Simulation summary

Q: What does MACE-MPA-0 (machine-learned potential) give for tetragonal MgSe$_2$Sn [P4/mmm, no. 123]?
A: The volume of the unit cell is 98.78 Å³, the number of formula units Z is 1 and the volume per atom is 24.70 Å³.

Task: estimate the LDA result for monoclinic ordered Al$_{0.25}$In$_{0.75}$N [Cm, no. 8].
Answer: volume of the unit cell 220.7 Å³, number of atoms in the cell 16 and volume per atom 13.79 Å³

Task: estimate the HSE06+D3 result for trigonal AgScTe$_2$ [P3m1, no. 156].
Answer: volume of the unit cell (Z = 1) 110.6 Å³ and volume per atom 27.65 Å³

Q: What does r2SCAN+U+rVV10 give for trigonal Br$_6$HgNi$_2$ [P$\bar{3}$1m, no. 162]?
A: The volume of the unit cell (9 atoms) is 232.4 Å³.

Q: What does SevenNet-l3i5 (machine-learned potential) give for LN-type O$_3$SnZn?
A: The volume of the unit cell (hexagonal axes) is 352.4 Å³ and the number of atoms in the cell is 30.

Q: What does LDA give for trigonal SSc$_2$Se$_3$Tl$_2$ [P3m1, no. 156]?
A: The volume of the unit cell is 185.7 Å³, the number of formula units Z is 1 and the volume per atom is 23.21 Å³.

Task: estimate the rVV10 result for ReMo2Se2Te4 [P-6m2, No. 187].
Answer: volume of the unit cell (Z = 1) 231.3 Å³ and volume per atom 25.70 Å³

Task: estimate the r2SCAN+SOC result for Cu2IrAg [P4/mmm].
Answer: volume of the unit cell 54.00 Å³ and number of formula units Z 1